orthorhombic HfZr2CoRh2Al3 [Amm2, orthorhombic] was studied in r2SCAN, where its slope of ln(magnetic moment) vs. ln(volume) equals 5.43 and its bulk modulus B equals 157 GPa.